Computed values

We ran anisotropic Eliashberg theory in PBEsol on rhombohedral BaCu2Ga in R-3m and found that its critical temperature within the anisotropic Migdal–Eliashberg formalism is 1.1 K. When hexagonal CeRh6Si4 in P-6m2 is calculated with anisotropic Eliashberg theory in PBEsol, the critical temperature within the anisotropic Migdal–Eliashberg formalism is 0.0 K. We ran anisotropic Eliashberg theory in PBEsol on Lu3Al in Pm-3m and found that its critical temperature within the anisotropic Migdal–Eliashberg formalism is 0.3 K. When tetragonal LaRu2Ga2B in P4/mmm is calculated with anisotropic Eliashberg theory in PBEsol, the critical temperature within the anisotropic Migdal–Eliashberg formalism is 0.0 K. We ran anisotropic Eliashberg theory in PBEsol on tetragonal Ba2AgS2Br2 in I4/mmm and found that its critical temperature within the anisotropic Migdal–Eliashberg formalism is 0.0 K. When BaPt2 in Fd-3m is calculated with anisotropic Eliashberg theory in PBEsol, the critical temperature within the anisotropic Migdal–Eliashberg formalism is 0.2 K. We ran anisotropic Eliashberg theory in PBEsol on trigonal LiCePd2P2 in P-3m1 and found that its critical temperature within the anisotropic Migdal–Eliashberg formalism is 1.2 K. When beta-molybdenum diboride in R-3m is calculated with anisotropic Eliashberg theory in PBEsol, the critical temperature within the anisotropic Migdal–Eliashberg formalism is 0.5 K. We ran anisotropic Eliashberg theory in PBEsol on Li2RhSi in F-43m and found that its critical temperature within the anisotropic Migdal–Eliashberg formalism is 0.6 K. When cubic CaAcRh4 in F-43m is calculated with anisotropic Eliashberg theory in PBEsol, the critical temperature within the anisotropic Migdal–Eliashberg formalism is 1.0 K. We ran anisotropic Eliashberg theory in PBEsol on cubic TlPb3Se4 in Pm-3m and found that its critical temperature within the anisotropic Migdal–Eliashberg formalism is 8.0 K. We ran anisotropic Eliashberg theory in PBEsol on cubic BaAuSi in P2_13 and found that its critical temperature within the anisotropic Migdal–Eliashberg formalism is 0.0 K. We ran anisotropic Eliashberg theory in PBEsol on tetragonal LiNb2B2 in P4/mbm and found that its critical temperature within the anisotropic Migdal–Eliashberg formalism is 3.1 K. We ran anisotropic Eliashberg theory in PBEsol on trigonal LiGa2Ge2 in P3m1 and found that its critical temperature within the anisotropic Migdal–Eliashberg formalism is 1.0 K. When TiNbIn in P63/mmc is calculated with anisotropic Eliashberg theory in PBEsol, the critical temperature within the anisotropic Migdal–Eliashberg formalism is 0.0 K.